Within r2SCAN+rVV10, RuTeS (P2_1/c) is found to have a formation energy of -0.5 eV per atom.
TiWCu (P4/nmm) was studied in DFT (r2SCAN), where its formation energy equals -0.1 eV per atom.
Ag2CuPtO4 (P2/m) was studied in r2SCAN+U, where its volume equals 13 Å³ per atom.
V_Sr in ordered Ba1.5Sr0.5ZnWO6 (R3m) was studied in r2SCAN with HSE06 band edges (remark: further charges may be stable), where its zero phonon line (electron capture at charge +2) equals 3.30 eV.
Within DFT (r2SCAN), the 193Ir Mössbauer spectrum of La2IrAu3Ge4 (P4mm) is found to have an isomer shift against Ir metal (Ir) of 0.21 mm/s.
Within PBE0, dreyerite (BVO) (+2.4% (001) biaxial strain) is found to have a theoretical smallest direct gap of 4.711 eV.
ZnBeS2 (Pmc21) was studied in hybrid DFT (HSE06), where its theoretical band gap equals 4.4 eV.
BaSn (P6_3/mmc) (cell parameters taken from BaBi) was studied in vdW-DF-C09 (remark: doubtful), where its density of states within about 0.2 eV of the Fermi level equals 1.631 states/eV per atom.
The (11-20) surface of Er3CuSnS7 (P63) (ending in half a plane of Cu2Sn2S2 over ErS2, from the bulk band edges) was studied in hybrid DFT (HSE06) (remark: 4f levels left out), where its surface ionization energy equals 6.5 eV.
Ba2CaPt4Sn3 (P-4m2) was studied in DFT (r2SCAN), where its field gradient Vzz (Ba) equals -5.28 ×10²¹ V/m², its field gradient's asymmetry (Ba) equals 0.38, its quadrupole coupling size (Ba) equals 30.1 MHz, its highest NQR line (Ba) equals 15.4 MHz, its field gradient Vzz (Ca) equals 3.35 ×10²¹ V/m² and its field gradient's asymmetry (Ca) equals 0.00.
CrRhPt2 (P4/mmm) was studied in DFT (r2SCAN), where its resistivity times mean free path along worst axis equals 5.78 ×10⁻¹⁶ Ω m² and its spin polarisation of current equals 36 %.
Within r2SCAN+rVV10, ZnC2O4N4H6 (Pc) is found to have a rms displacement at 298 K (Zn, a) of 0.138 Å, a rms displacement at 298 K (Zn, b) of 0.116 Å, a rms displacement at 298 K (Zn, c) of 0.123 Å, a rms displacement at 298 K (C, a) of 0.116 Å, a rms displacement at 298 K (C, b) of 0.116 Å and a rms displacement at 298 K (C, c) of 0.111 Å.